Q: What does r2SCAN+SOC give for Cu₂HgSnTe₃Se [Cm, no. 8] (remark: The undoped crystal's own electrons and holes change the coefficient by 10 μV/K or more up to 10²⁰ per cm³ at 300 K, up to 10²⁰ at 600 K and up to 10²⁰ at 900 K, and the second set's often at heavier doping and lower temperature too. Those values, of which some even have their sign reversed, hang on the overlap, and on giving electrons and holes the same relaxation time. r2SCAN can close a real gap. HSE06 gives these bands a gap of 0.15 eV)?
A: The intrinsic thermopower along the most conductive direction at 300 K is 8 uV/K, the intrinsic thermopower along the most conductive direction at 600 K is -9 uV/K, the intrinsic thermopower along the most conductive direction at 900 K is -21 uV/K, the S (undoped, second-best conducting axis, 300 K) is 2 uV/K, the S (undoped, second-best conducting axis, 600 K) is -16 uV/K and the S (undoped, second-best conducting axis, 900 K) is -29 uV/K.

Q: What does r2SCAN+U give for Ba₂Sr₆MnTi₇O₂₄ [Cmm2, no. 35]?
A: The atomic volume is 12.1 Å^3/atom.

Task: estimate the r2SCAN meta-GGA result for In₂Ga₃P₄As [Cm, no. 8].
Answer: cell parameter a 6.937 Å, unit-cell parameter b 4.005 Å and c 16.64 Å

Q: What does r2SCAN meta-GGA give for neutral V_Cu in Cu₂Ge [P6̄2m, no. 189] (site 3g at 0.7 0 0.5, Cu-rich)?
A: The formation energy before relaxation is 0.12 eV and the total magnetic moment change ΔM is 0.0 Bohr magnetons.

Task: estimate the r2SCAN with HSE06's opening result for the amorphous-SiO₂/mostly crystalline HfO₂ interface with an oxide layer of Al and Li in a 75:25 ratio (remark: a learned potential made the glass).
Answer: calculated band gap of the slab 4.914 eV

Q: What does r2SCAN with HSE06 band edges give for La_Y in yttrium fluoride [P6₃/m, no. 176] (in the growth that favours it most)?
A: The formation energy E_f of the defect with charge 0 for a Fermi level at the top of the valence band is 0.45 eV and the formation energy E_f of the defect with charge -1 for a Fermi level at the top of the valence band is 10.28 eV.

Task: estimate the r2SCAN shifted to the HSE06 gap result for Pb₂YSbO₆ [C2/m, no. 12].
Answer: refractive index n (λ → ∞) 2.25, optical permittivity ε_opt 5.05, index of refraction at 589 nm 2.33, Δn (long-wavelength limit) 0.012, birefringence (λ = 589 nm) 0.015 and Abbe coefficient 21

Q: What does r2SCAN+rVV10 and PBEsol+U give for V₂Se₉ [C2/c, no. 15]?
A: The strongest IR peak position is 87 cm-1, the integrated molar absorption coefficient of the strongest IR band is 145 km/mol, the summed IR intensity ΣI_IR is 588 km/mol and the maximum polar-mode LO frequency ωLO is 345 cm-1.